Crystal; Space group; Method; Result
monoclinic C16H12Se2; P2_1; SevenNet-l3i5+D3(BJ) (machine-learned potential); "cell volume V (Z = 2) 648.6 Å³; volume per atom 10.81 Å³"
orthorhombic O8 Os1 Re3; Immm; r2SCAN; "volume of the unit cell 258.5 Å³; number of formula units Z 2; volume per atom 10.77 Å³"
orthorhombic titanium orthosilicate (TiSiO4); Cmmm; r2SCAN; conventional cell volume (Z = 2) 109.4 Å³
tetragonal Au1 C2 Rb1; P4/mmm; PET-OMat-S+D3(BJ) (machine-learned potential); "cell volume V 105.2 Å³; number of atoms in the cell 4"
monoclinic As1 Co4 P3 Te4; Cm; r2SCAN; "cell volume V 416.5 Å³; number of atoms in the cell 24; volume per atom 17.36 Å³"
MgBeZn4S6; Cm; PET-MAD-S 1.6 (machine-learned potential); "unit cell volume 459.5 Å³; number of atoms in the cell 24"
tetragonal Pd1 S4 V2; I-4m2; r2SCAN; unit cell volume (Z = 4) 478.2 Å³
TlInS2-III; P63/mmc; r2SCAN; "unit cell volume (8 atoms) 193.3 Å³; volume per atom 24.16 Å³"
CaY2Te2Se2; P2/m; RPBE; "unit cell volume 232.4 Å³; number of formula units Z 1"
orthorhombic Ca3 Ge1; Pnma; r2SCAN; unit cell volume (16 atoms) 512.8 Å³
MgZnTh2N4; Pmm2; PBEsol; "unit cell volume 122.9 Å³; number of formula units Z 1"
HfTiZr4Ga4; P4/m; HSE06; "cell volume V 194.0 Å³; number of atoms in the cell 10"
orthorhombic In1 Pd1 Zn1; Cmcm; r2SCAN+rVV10; unit cell volume (Z = 4) 204.4 Å³
rhombohedral Cu3 Se3 Te1 V1; R3m; AM05+U; "cell volume (hexagonal axes) 545.8 Å³; number of atoms in the cell 24"
tetragonal Al2 As1 Ga1 P2; I-4m2; GFN1-xTB (tight binding); "unit cell volume 261.4 Å³; number of atoms in the cell 12"
orthorhombic Ac1 Nb3 O9; Pna2_1; r2SCAN; "unit-cell volume (52 atoms) 650.0 Å³; volume per atom 12.50 Å³"
orthorhombic potassium silver trifluoride (KAgF3); Pnma; PBE; unit cell volume (Z = 4) 338.4 Å³
monoclinic Ba1 F2 O5 P2; C2; r2SCAN; unit cell volume (20 atoms) 281.0 Å³
HgZn4Se3Te2; R3m; r2SCAN; "unit cell volume (hexagonal axes) 786.2 Å³; number of atoms in the cell 30"
monoclinic Fe3 Mo6 N2 Ni1; P2_1; r2SCAN; "unit-cell volume 298.6 Å³; number of formula units Z 2"
orthorhombic Ta1 W2; Fmmm; PET-MAD-S 1.6 (machine-learned potential); "unit cell volume 198.5 Å³; number of formula units Z 4; volume per atom 16.54 Å³"
orthorhombic Al10 Hf1 Ru2; Cmcm; r2SCAN; "cell volume 807.6 Å³; number of atoms in the cell 52; volume per atom 15.53 Å³"
orthorhombic B2 Ni1 Ta1; Pnma; r2SCAN; "unit cell volume (16 atoms) 152.2 Å³; volume per atom 9.510 Å³"
cubic Fe4 Re1 V1; F-43m; PBEsol; "unit cell volume (24 atoms) 271.1 Å³; volume per atom 11.29 Å³"